First-principles data

KFeSiO4 (Pna21) | PBE+U | total magnetization 0.00 μB per formula unit
NbMnGe (P-62m) | GGA-PBE (remark: other calculations of this phase find no net moment) | total magnetization 2.03 μB per formula unit
(CS2)(S12) (R-3m) | r2SCAN+rVV10 | total magnetization 0.00 μB per formula unit
ErH3O3 (P63/m) | r²SCAN (remark: not the ground state) | total magnetization 3.00 μB per formula unit
GdCo3B2 (P6/mmm) | r²SCAN (remark: the magnetic order is undecided) | total magnetization 0.00 μB per formula unit
TaOsAgO6 (P312) | HSE (remark: another spin order may be lower) | total magnetization 2.00 μB per formula unit
CaAuH (Cmcm) | r²SCAN | total magnetization 0.00 μB per formula unit
CdMn2P2O10 (Fddd) | r²SCAN (remark: another spin order may be lower) | total magnetization 6.0 μB per formula unit
CaHfN2 (R-3m) | r²SCAN | total magnetization 0.00 μB per formula unit
Hf11N12 (P-1) | r²SCAN | total magnetization 0.00 μB per formula unit
NaCuO2 (Cmcm) | r2SCAN+U | total magnetization 0.00 μB per formula unit
SrMn3CuAs3 (Pmm2) | r²SCAN | total magnetization 4.92 μB per formula unit
Ag2Te2S (C2/m) | r2SCAN+rVV10 | total magnetization 0.00 μB per formula unit
MoTc2Si (Ama2) | r²SCAN | total magnetization 0.00 μB per formula unit
MnFe15 (Pm-3m) | vdW-DF2 | total magnetization 33.35 μB per formula unit
Cs4TlI5 (I4) | r2SCAN+rVV10 | total magnetization 0.00 μB per formula unit